Calculated properties

formula & symmetry & method & E_hull [meV atom⁻¹] & density [g/cm3] \\
\hline
Mn(N2H5)2(SO4)2 & P-1, #2 & r2SCAN+U+rVV10 & 91 & 2.39 \\